Simulation summary

Q: What does DFT (r2SCAN) give for EuPt4Hg in F-43m?
A: The energy above the hull (EAH) is 0.0 meV/atom, the atomization energy per atom is 4.92 eV atom⁻¹, the DOS at EF is 0.87 per eV per atom, the bare linear specific-heat coefficient γb is 12.36 mJ/(mol K²), the calculated density is 16.92 g/cm3 and the formation energy per atom including spin-orbit coupling is -0.672 eV atom⁻¹.

Q: What does DFT (r2SCAN) give for La2MgIr5B2 in P4/mbm?
A: The energy above the hull (EAH) is 190 meV/atom, the atomization energy per atom is 6.32 eV atom⁻¹, the DOS at EF is 0.31 per eV per atom, the bare linear specific-heat coefficient γb is 7.3 mJ/(mol K²), the calculated density is 13.48 g/cm3 and the formation energy per atom including spin-orbit coupling is -0.539 eV atom⁻¹.

Task: estimate the DFT (r2SCAN) result for CuInW2O8 in C2/c.
Answer: S_vib at 50 K 19 J/(mol K), S_vib at 100 K 67 J/(mol K), S_vib at 200 K 164 J/(mol K), S_vib at 298 K 246 J/(mol K), S_vib at 600 K 424 J/(mol K) and S_vib at 1000 K 568 J/(mol K)

Task: estimate the PBEsol+DMFT result for Rh4Zn3P in I4/mmm.
Answer: electronic specific heat coefficient 4.336 mJ/(mol K²)